First-principles data

When orthorhombic La3Ni (Pnma) is calculated with PBE0, the volume of the conventional unit cell (16 atoms) is 496.6 Å³.
We ran r2SCAN on K2AgCoH6 (P-3m1) and found that its conventional cell volume is 138.3 Å³ and its number of formula units Z is 1.
We ran r²SCAN+rVV10 on K4Ra2SnAs4 (P63) and found that its unit-cell volume (Z = 6) is 2356 Å³ and its volume per atom is 35.70 Å³.
When Sb2O3 (P63mc) is calculated with PBEsol, the unit cell volume is 270.2 Å³ and the number of formula units Z is 4.